DFT results

| Formula | Space group | Theory | Valence spin splitting [meV] | Valence spin splitting coefficient α [eV Å] | Conduction spin splitting [meV] | Conduction spin splitting coefficient α [eV Å] |
|---|---|---|---|---|---|---|
| rhombohedral Cs2SrCu2H6 | R-3m | r²SCAN + SOC | 0.00 | 0.00 | 0.00 | 0.00 |